Calculations on Mg8Cd3BeS12 [P1] with r²SCANh yield a net moment of 0.00 μB per formula unit. With PBE+U, we obtain for GdCu2P2 [P4/nmm] (remark: another spin order may be lower) a net moment of 7.08 μB per formula unit. With r²SCAN, we obtain for Ca(HF)(AsF6)2 [P21/c] a net moment of 0.00 μB per formula unit. With HSE, we obtain for tetragonal YZnAsO [P4/nmm] a net moment of 0.00 μB per formula unit. With r²SCAN+rVV10, we obtain for cubic Rb4Au3Cl [Im-3m] a net moment of 0.00 μB per formula unit. Calculations on tetragonal La2CuFeO6 [I4/m] with r²SCAN+U yield a net moment of 3.0 μB per formula unit. Calculations on trigonal Li3Mg24Zn8Al3HfO40 [P3] with r²SCAN yield a net moment of 0.00 μB per formula unit. With r²SCAN+U, we obtain for rhombohedral RbNa2NpI6 [R3] a net moment of 4.0 μB per formula unit.